Task: estimate the r2SCAN+U result for the lanthanum nickel oxide LaNi₂O₄ (C2/c).
Answer: E_hull 148 meV per atom and D_calc 6.33 g cm⁻³

Q: What does DFT-r2SCAN give for ordered W₀.₅Mo₀.₅B (I4₁md)?
A: The shear elastic modulus is 219 GPa, the modulus of elasticity in tension is 543 GPa, the Poisson's ratio is 0.24, the D_calc is 12.1 g cm⁻³, the inverse volume compressibility is 344 GPa and the universal elastic anisotropy (AU) is 0.10.

Task: estimate the DFT-r2SCAN result for the Ni-Rh-Ir compound Ni₂Rh₅Ir₂ (P-1).
Answer: Ir–Ir nearest-neighbor distance 2.61 angstrom, Ni–Rh nearest-neighbor distance 2.61 angstrom, Rh–Ir nearest-neighbor distance 2.62 angstrom and Rh–Rh nearest-neighbor distance 2.65 angstrom

Task: estimate the r2SCAN+rVV10 result for Ba₃BiO₃Cl₃ (Pnma).
Answer: vibrational free energy F_vib at T = 50 K 34 meV per atom, vibrational free energy F_vib at T = 100 K 29 meV per atom, vibrational free energy F_vib at T = 200 K 7 meV per atom, vibrational free energy F_vib at T = 298 K -25 meV per atom, vibrational free energy F_vib at T = 600 K -164 meV per atom and vibrational free energy F_vib at T = 1000 K -408 meV per atom

Q: What does DFT-r2SCAN give for the V-Fe compound V₂Fe₅ (I4/mmm)?
A: The DOS at the Fermi level is 0.59 per eV per atom.

Q: What does r2SCAN-L give for KAg₂SbSe₄ (I-42m) ((100)-plane biaxial strain: +1%)?
A: The calculated direct band gap is 0.340 eV.

Q: What does DFT-r2SCAN give for K3Ta(O2)4 (I-42m)?
A: The K 3p orbital occupancy per atom is 6.0, the band center ε_3p − E_VBM of occupied K states is -12.11 eV, the Ta 5d orbital occupancy per atom is 2.2, the band center ε_5d − E_VBM of occupied Ta states is -3.77 eV, the O 2p orbital occupancy per atom is 4.5 and the band center ε_2p − E_VBM of occupied O states is -3.31 eV.

Q: What does DFT-HSE06 give for SrB₂S₄ (R-3)?
A: The calculated direct band gap is 4.028 eV and the hole effective mass mh* harmonically averaged over directions is 2.084 m_0.

Q: What does r2SCAN+rVV10 give for K₅LiO₂S (P4/mmm)?
A: The ΔHf is -1.33 eV/atom.

Q: What does DFT-PBEsol give for the (10-10) surface of Y2Zn6Ge3 (P-62m) (12.9 Å film)?
A: The near-Fermi-level density of states (DOS, window half-width ≈ 0.2 eV) is 0.384 states/eV per atom.

Task: estimate the DFT-r2SCAN result for TlHSO₄ (P2₁/m).
Answer: mean Bader charge on thallium atoms 0.89 e, mean Bader charge on hydrogen atoms 0.66 e, mean Bader charge on sulfur atoms 4.05 e and mean Bader charge on oxygen atoms -1.40 e

Q: What does r2SCAN+rVV10 with HSE06 band edges give for Zn vacancy in Zn2TeSe (P-4m2)?
A: The (0/-) charge transition level above the VBM is 0.17 eV, the (0/-) charge transition level below the CBM is 1.82 eV, the (-/2-) charge transition level above the VBM is 0.71 eV and the (-/2-) charge transition level below the CBM is 1.28 eV.

Q: What does r2SCAN+rVV10 give for monoclinic YTaO₄(001) with a monoclinic AlGa₃N₄(010) [wurtzite (11-20)] overlayer?
A: The ideal work of separation is 2.71 J/m2, the shortest interatomic distance across the interface is 1.77 angstrom and the interface dipole potential is -0.60 eV.

Task: estimate the PET-OMAD-S (machine-learned potential) result for the Ni-Ta-Nb-W compound NiTaNb₂W₄ (C2/m) ((001)-plane biaxial strain: -2%).
Answer: elastic strain energy 14.14 meV per atom and average in-plane stress (tensile positive) -7.288 GPa

Task: estimate the DFT-HSE06 result for the lanthanum cobalt sulfide LaCoS₃ (Pnma).
Answer: calculated direct band gap 0.79 eV and calculated fundamental gap including spin–orbit effects 0.78 eV

Task: estimate the r2SCAN with HSE06 band edges result for the Co_Ti defect in calcium titanium oxide Ca₂Ti₃O₈ (C2/m) (Wyckoff 2a (0, 0, 0), at the chemical potential limit that most favors the defect) (remark: further charges may be stable).
Answer: formation energy in the 0 charge state with the Fermi level at the valence band maximum 0.96 eV, formation energy in the -1 charge state with the Fermi level at the valence band maximum 3.08 eV and formation energy in the -2 charge state with the Fermi level at the valence band maximum 6.50 eV

Task: estimate the PBE0-1/3 result for AlAsO₄ (F-43m).
Answer: calculated direct band gap 7.889 eV

Q: What does DFT-r2SCAN give for Co substituting for Zr in Zr2Si (I4/mcm) (1 in 16)?
A: The near-Fermi-level density of states (DOS, window half-width ≈ 0.4 eV) is 0.580 states/eV per atom, the spin polarisation of the electronic states near the Fermi level is 3.80 %, the cell spin magnetic moment is 2.406 μB and the maximum spin magnetic moment on a single atom is 1.867 μB.

Q: What does r2SCAN+rVV10 give for the bismuth aluminum telluride BiAl₂Te₄ (P-4n2)?
A: The bulk modulus is 15 GPa.

Task: estimate the DFT-r2SCAN result for the (230) surface of LiCuFeSnS₄ (Pc) (remark: may be polar).
Answer: surface formation energy 0.42 J/m2

Q: What does DFT-HSE06 give for electrons in TbSb (Fm-3m)?
A: The S (600 K, doping 1e+18 cm⁻³) is -8 uV/K, the S (600 K, doping 1e+19 cm⁻³) is -8 uV/K, the S (600 K, doping 1e+20 cm⁻³) is -9 uV/K and the S (600 K, doping 1e+21 cm⁻³) is -16 uV/K.

Q: What does r2SCAN+U give for CoFe₃(PO₄)₄ (Pm)?
A: The calculated bandgap energy is 1.49 eV.

Task: estimate the DFT-r2SCAN result for the titanium silver carbide Ti₂AgC (R-3m).
Answer: volume per atom 14.1 Å³/atom

Q: What does DFT-HSE06 give for InVTe₂O₈ (P2₁/c)?
A: The calculated bandgap energy is 4.09 eV.

Q: What does r2SCAN+rVV10 give for Y6As2PTe3 (C2/m)?
A: The single-crystal elastic constant C44 is 78.0 GPa, the single-crystal elastic constant C55 is 43.0 GPa, the single-crystal elastic constant C66 is 36.6 GPa, the single-crystal elastic constant C15 is 18.8 GPa, the single-crystal elastic constant C25 is -10.6 GPa and the single-crystal elastic constant C35 is -8.0 GPa.

Q: What does DFT-r2SCAN give for the Ni-Zn-Sn compound Ni₂Zn₃Sn₂ (P6₃/mmc)?
A: The free-carrier plasma energy without interband screening is 5.79 eV, the minimum unscreened ħω_p over polarizations is 4.62 eV, the lowest-energy plasmon is 14.12 eV, the −ε′/ε″ (633 nm) is 0.09, the fraction of incident sunlight absorbed by an opaque specimen is 37 % and the T_vis of a 10 nm film is 22 %.

Task: estimate the DFT-r2SCAN result for Lu₂Te₄O₁₁ (C2/c).
Answer: E_hull 0.0 meV per atom, energy of cohesion 4.85 eV/atom, D_calc 7.16 g cm⁻³ and energy of formation including the spin-orbit interaction -1.950 eV/atom

Task: estimate the r2SCAN+rVV10 result for Cs₂SbBr₅Cl (I4mm).
Answer: calculated fundamental gap including spin–orbit effects 0.00 eV

Q: What does r2SCAN+rVV10 give for cubic PbSe(100) with a monoclinic Co₂Al₉(001) overlayer?
A: The shortest interatomic distance across the interface is 2.41 angstrom.

Task: estimate the DFT (LDA) result for TaAu3 (I4/mmm).
Answer: near-Fermi-level density of states (DOS, window half-width ≈ 0.2 eV) 0.388 states/eV per atom and Fermi-surface average of vF 5.326 10⁵ m/s

Q: What does HSE06+D3 give for beta-Bi₂Mo₂O₉ (remark: D3 may have made this false; of the electrons alone, at long wavelengths)?
A: The RI is 2.17 and the linear birefringence is 0.0439.

Q: What does DFT-r2SCAN give for Zr₅C₃As₂ (R-3m)?
A: The bulk modulus is 180 GPa.